Computed values

Compound & Symmetry & Theory & Result \\
\hline
SnAlPt$_{6}$ & Fm-3m, no. 225 & r²SCAN & cell volume V 496.6 Å³; number of formula units Z 4; volume per atom 15.52 Å³ \\
Cu$_{4}$CaSrO$_{6}$ & Pmm2, no. 25 & SevenNet-0 (machine-learned potential) & unit cell volume 157.9 Å³; number of formula units Z 1; volume per atom 13.16 Å³ \\
CsCl-type CdLa & - & r²SCAN & unit cell volume (2 atoms) 60.70 Å³ \\
SnO$_{2}$ & P6$_{2}$22, no. 180 & PBE+D3 & unit cell volume (9 atoms) 204.8 Å³ \\
GaZnPS & P3m1, no. 156 & r²SCAN & unit-cell volume 239.9 Å³; number of atoms in the cell 12 \\
Fr$_{3}$RbTe$_{2}$O$_{6}$ & P-3m1, no. 164 & r²SCAN+rVV10 & cell volume V 309.6 Å³; number of formula units Z 1 \\
ZrCr$_{2}$O$_{4}$ & I4$_{1}$/a, no. 88 & r²SCAN+U & cell volume V 299.0 Å³; number of formula units Z 4 \\
InPb$_{2}$Ba$_{4}$TlO$_{12}$ & R-3, no. 148 & r²SCAN+rVV10 & unit cell volume (hexagonal axes) 921.0 Å³; number of atoms in the cell 60 \\
monoclinic NaNd$_{2}$RuO$_{6}$ & No. 14 & r²SCAN & conventional cell volume (Z = 2) 257.8 Å³ \\
Sn$_{4}$AgAu & P4/mmm, no. 123 & r²SCAN & unit cell volume 152.6 Å³; number of formula units Z 1; volume per atom 25.43 Å³ \\
NbYO$_{4}$ & P2$_{1}$, no. 4 & GGA-PBE & volume of the unit cell 146.2 Å³; number of atoms in the cell 12 \\
ZnHgTe$_{2}$ & P-4m2, no. 115 & Stillinger-Weber (force field) & volume of the conventional unit cell 123.7 Å³; number of formula units Z 1 \\
TbTl$_{2}$LiCl$_{6}$ & P2$_{1}$/c, no. 14 & r²SCAN+rVV10 & unit cell volume (Z = 2) 525.0 Å³ \\
MoWO$_{3}$ & R3c, no. 161 & r²SCAN+U & unit cell volume (hexagonal axes) 359.7 Å³; number of atoms in the cell 30 \\
V$_{2}$MoBaO$_{8}$ & P-3m1, no. 164 & r²SCAN & unit cell volume (Z = 1) 191.7 Å³ \\
AuPd$_{5}$Ta$_{4}$ & Cmmm, no. 65 & HSE & conventional cell volume 321.5 Å³; number of atoms in the cell 20 \\
HfTaSi & Fmmm, no. 69 & r²SCAN & cell volume 409.3 Å³; number of atoms in the cell 24; volume per atom 17.06 Å³ \\
ordered In$_{0.5}$Al$_{0.5}$P & R-3m, no. 166 & PET-OMAD-S (machine-learned potential) & volume of the unit cell (hexagonal axes, 12 atoms) 216.7 Å³; volume per atom 18.06 Å³ \\
MoNbTiGe & P4mm, no. 99 & MS0 & volume of the unit cell (Z = 1) 63.84 Å³; volume per atom 15.96 Å³ \\
GaY$_{6}$Te$_{3}$Se$_{2}$ & C2/m, no. 12 & r²SCAN+rVV10 & unit cell volume 642.2 Å³; number of atoms in the cell 24; volume per atom 26.76 Å³ \\
zinc-blende GaSb & F-43m, no. 216 & optB88-vdW & cell volume V 238.7 Å³; number of formula units Z 4 \\
Ga4PSb3 & R3m & PET-OMAD-S (machine-learned potential) & conventional cell volume (hexagonal axes) 630.8 Å³; number of formula units Z 3; volume per atom 26.28 Å³ \\
Ga$_{6}$ZnSiAs$_{8}$ & F-43m, no. 216 & r²SCAN & cell volume V (Z = 4) 1441 Å³ \\
Zr$_{2}$HfCN$_{2}$ & P-3m1, no. 164 & PET-OMat-S (machine-learned potential) & cell volume V (6 atoms) 74.01 Å³ \\